Q: What does r2SCAN give for Ba2PuO3 (Cmc21)?
A: The energy above hull is 61 meV/atom, the cohesive energy is 5.40 eV/atom, the density is 6.79 g/cm³ and the formation energy with spin-orbit coupling is -2.758 eV/atom.

Q: What does HSE06 give for the (100) surface of RaSr2F6 (I4/mmm) (4.2 Å film)?
A: The surface energy is 0.42 J/m2.